KLaSSe (space group R3m) was studied in PBEsol+D3(BJ), where its unit cell volume (hexagonal axes) equals 340.8 Å³ and its number of formula units Z equals 3. Sr2FeWO6 (space group Fm-3m) was studied in AM05, where its unit cell volume (Z = 4) equals 495.3 Å³. CaSn2O5 (space group Cmcm) was studied in DFT (r2SCAN), where its unit cell volume equals 459.1 Å³ and its number of atoms in the cell equals 32. Within DFT (PBE), Mg3V5Fe (space group C2) is found to have a unit cell volume (Z = 4) of 572.4 Å³ and a volume per atom of 15.90 Å³. Within DFT-LDA, In2Al2GaSb4As (space group Imm2) is found to have a unit cell volume of 581.8 Å³ and a number of atoms in the cell of 20. KO3Br (space group R3m) was studied in CHGNet 0.3.0 (machine-learned potential), where its unit cell volume (hexagonal axes) equals 278.7 Å³ and its number of atoms in the cell equals 15. ordered Ta1.5Nb1.5Mo (space group R-3m) was studied in r²SCAN+SOC, where its unit cell volume (hexagonal axes, 24 atoms) equals 415.5 Å³. ordered Sn0.375Ge0.25Si0.375 (space group P3m1) was studied in r²SCAN+rVV10, where its unit cell volume equals 205.4 Å³ and its number of atoms in the cell equals 8. TaW2 (space group Fmmm) was studied in SevenNet-l3i5 (machine-learned potential), where its unit cell volume (Z = 4) equals 201.3 Å³. Within MACE-MPA-0 (machine-learned potential), SrAgSb (space group P-6m2) is found to have a unit cell volume of 89.22 Å³, a number of atoms in the cell of 3 and a volume per atom of 29.74 Å³. C4N2S2BrCl (space group Pnma) was studied in r²SCAN+rVV10, where its unit cell volume equals 721.6 Å³ and its number of formula units Z equals 4. SrAg2P2 (space group I4/mmm) was studied in DFT (r2SCAN), where its unit cell volume equals 201.3 Å³, its number of atoms in the cell equals 10 and its volume per atom equals 20.13 Å³. BeZnGe2As4 (space group I-42m) was studied in r²SCAN+rVV10, where its unit cell volume (Z = 2) equals 333.3 Å³. TiMo2 (space group P4/nmm) was studied in PET-MAD-S 1.6 (machine-learned potential), where its unit cell volume (6 atoms) equals 96.88 Å³. Within DFT (PBEsol), RbBrCl2 (space group P6_3/mmc) is found to have a unit cell volume (Z = 2) of 351.2 Å³. ZnTe (space group F-43m) was studied in MACE-MPA-0 (machine-learned potential), where its unit cell volume (Z = 4) equals 238.9 Å³. K2YScSe4 (space group R-3m) was studied in r²SCAN+rVV10, where its unit cell volume (hexagonal axes, 24 atoms) equals 650.9 Å³. NiAl2 (space group I4/mmm) was studied in DFT (PBEsol), where its unit cell volume (Z = 2) equals 78.80 Å³. CaZn3S2Se2 (space group R3m) was studied in DFT (r2SCAN), where its unit cell volume (hexagonal axes, 24 atoms) equals 565.5 Å³ and its volume per atom equals 23.56 Å³. Within r²SCAN+rVV10, ScAg3Sb2 (space group P4mm) is found to have a unit cell volume (Z = 13) of 1692 Å³ and a volume per atom of 21.69 Å³. Within hybrid DFT (HSE06), Al2SeO6 (space group P4_2/mnm) is found to have a unit cell volume of 158.6 Å³ and a number of atoms in the cell of 18. Cu5AuIn2 (space group I4/mmm) was studied in optB88-vdW, where its unit cell volume (16 atoms) equals 243.7 Å³ and its volume per atom equals 15.23 Å³. Tb3Ni6Ga2 (space group Im-3m) was studied in DFT (r2SCAN), where its unit cell volume (Z = 4) equals 690.8 Å³. CoSnH3 (space group Cmcm) was studied in rev-vdW-DF2, where its unit cell volume equals 209.4 Å³, its number of formula units Z equals 4 and its volume per atom equals 10.47 Å³. Within rVV10, C7H8N4S (space group P21) is found to have a unit cell volume (40 atoms) of 398.2 Å³. Within DFT (r2SCAN), K2Mg3SiP4 (space group C222) is found to have a unit cell volume (20 atoms) of 483.6 Å³. Cs2CeI6 (space group Fm-3m) was studied in DFT (r2SCAN), where its unit cell volume (36 atoms) equals 1742 Å³. Within PET-OMat-S (machine-learned potential), In2Al5Ga (space group Fmmm) is found to have a unit cell volume of 633.5 Å³, a number of formula units Z of 4 and a volume per atom of 19.80 Å³. Within MEAM (force field), CoNiAl2 (space group Pmmm) is found to have a unit cell volume (Z = 1) of 47.36 Å³. Within GFN1-xTB (tight binding), B2NAs (space group Cm) is found to have a unit cell volume (Z = 6) of 237.9 Å³ and a volume per atom of 9.913 Å³. Within hybrid DFT (HSE06), ZnCrF6 (space group R-3) is found to have a unit cell volume (hexagonal axes, 24 atoms) of 308.8 Å³. Sc2HfRu3 (space group P4/mmm) was studied in DFT (r2SCAN), where its unit cell volume equals 98.78 Å³, its number of atoms in the cell equals 6 and its volume per atom equals 16.46 Å³.